Simulation summary

| Formula | Symmetry | Functional | Result |
|---|---|---|---|
| cubic Ce₆Mg₂₃Sn | Fm-3m | DFT (r2SCAN) | formation energy -0.13 eV/atom |
| LiAlSe2 | I-42d | HSEsol | volume 22.7 Å³/atom |